Computed values

Ni$_2$NpSi$_2$ [I4/mmm] | r2SCAN | lowest volume plasmon energy E$_p$ 17.47 eV | solar absorptance of an opaque sample 47 % | light transmittance τ$_v$ of a 10 nm layer 35 % | average interband dielectric loss factor ε″ over the 800–2500 nm band 30